Calculated properties

| Compound | Space group | Functional | Unit cell volume [Å³] | Number of atoms in the cell |
|---|---|---|---|---|
| tetragonal F7Fe2KRb2 | No. 139 | PBE+U | 400.6 | 24 |